DFT results

Formula & Space group & Case & Functional & Result \\
\hline
PbZrO3 & Amm2 & O 1s core level, reference: IrO2, in space group 136 & r2SCAN meta-GGA & binding energy with respect to the top of the valence band 527.82 eV; ΔBE -2.18 eV; initial-state component of the XPS chemical shift -3.28 eV; screening contribution to the core-level shift 1.10 eV \\
Ba$_{4}$HfTi$_{3}$O$_{12}$ & #107 & XPS Ti 2p signal, reference: titanium, in space group 194 & r2SCAN meta-GGA & binding energy with respect to the top of the valence band 455.50 eV; ΔBE 1.70 eV; initial-state component of the XPS chemical shift -0.03 eV; screening contribution to the core-level shift 1.73 eV \\
TiNb3O6 & R-3 & O 1s core level & r2SCAN+U & binding energy with respect to the top of the valence band 530.33 eV \\
ScCrO3 & Pnma & Sc 2p3/2 core level & r2SCAN+U & binding energy with respect to the top of the valence band 401.88 eV \\
Ga$_{8}$SbAs$_{7}$ & #216 & XPS Sb 3d5/2 signal & HSE06 hybrid DFT & binding energy with respect to the top of the valence band 524.58 eV \\
Ca$_{4}$AsNTe & #63 & XPS N 1s signal, reference: TiN, in space group 225 & r2SCAN meta-GGA & binding energy with respect to the top of the valence band 394.54 eV; ΔBE -2.63 eV; initial-state component of the XPS chemical shift -2.99 eV; screening contribution to the core-level shift 0.36 eV \\
Tl3ThBr7 & Cm & Th 4f core level, reference: thorium, in space group 225 & r2SCAN meta-GGA & binding energy with respect to the top of the valence band 333.56 eV; ΔBE 0.46 eV; initial-state component of the XPS chemical shift -0.82 eV; screening contribution to the core-level shift 1.28 eV \\
ZrSe$_{3}$ & #11 & XPS Se 3d signal, reference: 2H-NbSe2, in space group 194 & r2SCAN meta-GGA & binding energy with respect to the top of the valence band 53.69 eV; ΔBE 0.59 eV; initial-state component of the XPS chemical shift 0.10 eV; screening contribution to the core-level shift 0.49 eV \\
chalcopyrite CdGeAs2 & I-42d & Ge 3d5/2 core level & HSE06 hybrid DFT & binding energy with respect to the top of the valence band 29.39 eV \\
alpha-quartz GeO$_{2}$ & - & XPS Ge 3d signal, reference: germanium, in space group 227 & r2SCAN meta-GGA & binding energy with respect to the top of the valence band 28.38 eV; ΔBE -0.98 eV; initial-state component of the XPS chemical shift -2.37 eV; screening contribution to the core-level shift 1.39 eV \\
LaY$_{3}$O$_{6}$ & #206 & XPS Y 3d signal, reference: yttrium, in space group 194 & r2SCAN meta-GGA & binding energy with respect to the top of the valence band 154.77 eV; ΔBE -1.03 eV; initial-state component of the XPS chemical shift -3.42 eV; screening contribution to the core-level shift 2.39 eV \\
AgAlSi$_{2}$O$_{6}$ & #15 & XPS O 1s signal, reference: IrO2, in space group 136 & r2SCAN meta-GGA & binding energy with respect to the top of the valence band 530.38 eV; ΔBE 0.38 eV; initial-state component of the XPS chemical shift -2.53 eV; screening contribution to the core-level shift 2.91 eV \\